Calculations on Ni6PtCu5 (Immm) with DFT-r2SCAN yield a magnetization of 0.27 T and a spin polarization at EF of -60 %. Calculations on Ni5SnSb (P4/mmm) with DFT-r2SCAN yield an elastic shear modulus of 53.3 GPa, an E of 144 GPa, a Poisson's ratio ν of 0.35, a ρ of 9.12 g cm⁻³, a bulk modulus of elasticity of 161 GPa and an A^U of 0.90. With DFT-r2SCAN, we obtain for Sr2SnO(PO4)2 (C2/c) (at 600 K) a median free path ℓ of the phonons that carry heat of 1.5 nm, a median speed of heat-carrying phonons of 2.2 km/s and a κ-weighted median phonon relaxation time of 0.81 ps. Calculations on BaCoIrGe2 (I-4m2) with DFT-r2SCAN (remark: metallic, and in good metals electrons carry most of the heat) yield a Pugh's ratio B/G of 1.60, a longitudinal sound velocity of 3.83 km/s, a shear wave velocity of 2.24 km/s, an average sound velocity of 2.48 km/s, a Debye temperature of 269 K and a κph,min of 0.61 W/mK.